Task: estimate the r2SCAN+rVV10 result for WOF4 (C2/c).
Answer: modulus of rigidity (Hill average) 7.93 GPa, VRH Young's modulus 20.45 GPa and ν_VRH 0.289

Task: estimate the PET-OMat-S (machine-learned potential) result for HfTa3Si2 (Fmm2).
Answer: modulus of rigidity (Hill average) 105.2 GPa, VRH Young's modulus 265.9 GPa, ν_VRH 0.263, longitudinal wave speed cL in a polycrystal 5.043 km/s, transverse acoustic velocity vT in polycrystalline form 2.859 km/s and θD from elastic constants 370.2 K

Q: What does PET-OMat-S (machine-learned potential) give for CrNi3 (P4/mmm)?
A: The modulus of rigidity (Hill average) is 90.01 GPa, the VRH Young's modulus is 236.0 GPa, the single-crystal elastic constant C11 is 378.6 GPa, the single-crystal elastic constant C12 is 87.71 GPa, the single-crystal elastic constant C13 is 162.0 GPa and the single-crystal elastic constant C33 is 293.6 GPa.

Task: estimate the PBEsol result for MnMg3Se4 (P-42m).
Answer: modulus of rigidity (Hill average) 14.36 GPa, VRH Young's modulus 39.27 GPa, single-crystal elastic constant C11 60.70 GPa, single-crystal elastic constant C12 43.98 GPa, single-crystal elastic constant C13 43.88 GPa and single-crystal elastic constant C33 59.98 GPa

Task: estimate the PET-OMat-S (machine-learned potential) result for In7AlN4P4 (P3m1).
Answer: modulus of rigidity (Hill average) 27.15 GPa, VRH Young's modulus 73.07 GPa, single-crystal elastic constant C11 105.4 GPa, single-crystal elastic constant C12 64.92 GPa, single-crystal elastic constant C13 55.11 GPa and single-crystal elastic constant C33 153.7 GPa

Task: estimate the MACE-MPA-0 (machine-learned potential) result for Mo4GaGe (P4/mmm).
Answer: modulus of rigidity (Hill average) 78.33 GPa, VRH Young's modulus 210.2 GPa, single-crystal elastic constant C11 295.1 GPa, single-crystal elastic constant C12 180.0 GPa, single-crystal elastic constant C13 185.1 GPa and single-crystal elastic constant C33 307.8 GPa

Q: What does PBEsol give for Sr2AlO4 (I4/mmm)?
A: The modulus of rigidity (Hill average) is 60.62 GPa, the VRH Young's modulus is 156.1 GPa, the single-crystal elastic constant C11 is 204.8 GPa, the single-crystal elastic constant C12 is 60.59 GPa, the single-crystal elastic constant C13 is 90.28 GPa and the single-crystal elastic constant C33 is 216.2 GPa.

Q: What does SevenNet-l3i5 (machine-learned potential) give for BaSrPtZn (R3m)?
A: The modulus of rigidity (Hill average) is 4.47 GPa, the VRH Young's modulus is 12.01 GPa, the single-crystal elastic constant C11 is 50.85 GPa, the single-crystal elastic constant C12 is 31.61 GPa, the single-crystal elastic constant C13 is 1.98 GPa and the single-crystal elastic constant C33 is 5.95 GPa.

Q: What does MACE-MPA-0 (machine-learned potential) give for LuCuNiGe2 (I-4m2)?
A: The modulus of rigidity (Hill average) is 45.98 GPa, the VRH Young's modulus is 122.4 GPa, the single-crystal elastic constant C11 is 169.5 GPa, the single-crystal elastic constant C12 is 84.20 GPa, the single-crystal elastic constant C13 is 99.31 GPa and the single-crystal elastic constant C33 is 187.9 GPa.

Q: What does PET-OMAD-S (machine-learned potential) give for Cu4AgAl (C2/m)?
A: The modulus of rigidity (Hill average) is 43.59 GPa, the VRH Young's modulus is 118.2 GPa, the ν_VRH is 0.355, the longitudinal wave speed cL in a polycrystal is 4.794 km/s, the transverse acoustic velocity vT in polycrystalline form is 2.270 km/s and the θD from elastic constants is 325.7 K.

Q: What does MACE-MPA-0 (machine-learned potential) give for V6Pd3NiAg2 (C2/m)?
A: The modulus of rigidity (Hill average) is 61.89 GPa, the VRH Young's modulus is 165.5 GPa, the maximum phonon frequency at Γ (simulation cell) is 242.3 cm^-1, the formation energy referenced to the P4/mmm phases of V2PdAg and V2PdNi is 12.46 meV/atom, the ν_VRH is 0.337 and the longitudinal wave speed cL in a polycrystal is 5.377 km/s.

Q: What does EAM (force field) give for ZrCuAg (P4/nmm)?
A: The modulus of rigidity (Hill average) is 25.59 GPa, the VRH Young's modulus is 70.06 GPa, the single-crystal elastic constant C11 is 97.44 GPa, the single-crystal elastic constant C12 is 88.86 GPa, the single-crystal elastic constant C13 is 78.58 GPa and the single-crystal elastic constant C33 is 116.5 GPa.

Task: estimate the MACE-MPA-0 (machine-learned potential) result for Hf3ScTi4P4 (I4mm).
Answer: modulus of rigidity (Hill average) 90.34 GPa, VRH Young's modulus 228.9 GPa, maximum phonon frequency at Γ (simulation cell) 338.8 cm^-1, formation energy referenced to the P4/nmm phases of ScTiP and HfTiP 3.058 meV/atom, ν_VRH 0.267 and longitudinal wave speed cL in a polycrystal 6.065 km/s

Q: What does MACE-MPA-0 (machine-learned potential) give for AgCu2AsO4 (Pmn21)?
A: The modulus of rigidity (Hill average) is 23.44 GPa, the VRH Young's modulus is 63.41 GPa, the ν_VRH is 0.353, the longitudinal wave speed cL in a polycrystal is 4.190 km/s, the transverse acoustic velocity vT in polycrystalline form is 1.998 km/s and the θD from elastic constants is 283.0 K.

Q: What does PBEsol give for InAl3BAs5 (R3m)?
A: The modulus of rigidity (Hill average) is 36.26 GPa, the VRH Young's modulus is 93.32 GPa, the single-crystal elastic constant C11 is 118.7 GPa, the single-crystal elastic constant C12 is 49.19 GPa, the single-crystal elastic constant C13 is 41.36 GPa and the single-crystal elastic constant C33 is 159.1 GPa.

Task: estimate the r2SCAN result for RbAlP (C2/m) (on the lattice of RbInP).
Answer: modulus of rigidity (Hill average) 11.49 GPa, VRH Young's modulus 26.77 GPa, ν_VRH 0.165, longitudinal wave speed cL in a polycrystal 3.243 km/s and transverse acoustic velocity vT in polycrystalline form 2.054 km/s